MACE-MPA-0 (machine-learned potential) predicts that GeO2 in Ama2, no. 40 has a unit cell volume of 414.2 Å³ and a number of formula units Z of 8.
r²SCAN+rVV10 gives Sn3Se4 in Cmmm, no. 65 a unit cell volume (Z = 2) of 384.4 Å³ and a volume per atom of 27.46 Å³.
GFN1-xTB (tight binding) predicts that WSi5C6 in P3m1, no. 156 has a unit cell volume (Z = 1) of 140.2 Å³ and a volume per atom of 11.68 Å³.
PET-MAD-S 1.6 (machine-learned potential) predicts that Sr2PtPd3As4 in Cm, no. 8 has a unit cell volume of 403.9 Å³ and a number of formula units Z of 2.
r²SCAN+U predicts that KMnGa2O5 in C2/m, no. 12 has a unit cell volume of 454.0 Å³, a number of formula units Z of 4 and a volume per atom of 12.61 Å³.
PET-MAD-S 1.6 (machine-learned potential) predicts that wurtzite BN has a unit cell volume (Z = 2) of 23.56 Å³.
DFT-r2SCAN gives Rb3ZrF7 in Cm, no. 8 a unit cell volume of 438.2 Å³ and a number of atoms in the cell of 22.
r²SCAN+D3 gives HgIBr in Pmmn, no. 59 a unit cell volume of 220.5 Å³, a number of atoms in the cell of 6 and a volume per atom of 36.75 Å³.
MACE-MPA-0 (machine-learned potential) gives Rb2K2MgBi2 in R-3m a unit cell volume (hexagonal axes, 21 atoms) of 1062 Å³.
PET-OMat-S (machine-learned potential) gives Cu2Al3 in I4/mmm, no. 139 a unit cell volume of 140.7 Å³ and a number of formula units Z of 2.
DFT-r2SCAN predicts that Ba3Ta2O8 in R-3m, no. 166 has a unit cell volume (hexagonal axes) of 681.7 Å³ and a number of formula units Z of 3.
r²SCAN+rVV10 predicts that InSe in P-3m1 has a unit cell volume of 117.6 Å³ and a number of atoms in the cell of 4.